Calculated properties

Task: estimate the DFT-r2SCAN result for Cr₂IrAl₂B₂ [Cmmm].
Answer: colour CIELAB (L*) 74, colour CIELAB (a*) 1, colour CIELAB (b*) -3 and colour CIELAB (C*) 3